Simulation summary

Calculations on Ti2MoCo6Ni3 (space group R3m, No. 160) with r²SCAN yield a volume per atom of 11.4 Å³/atom.